Calculated properties

Crystal	Symmetry	Functional	Cell volume V [Å³]	Number of formula units Z	Volume per atom [Å³]
bismuth chloride	P-31m	r²SCAN+rVV10	247.4	2	30.92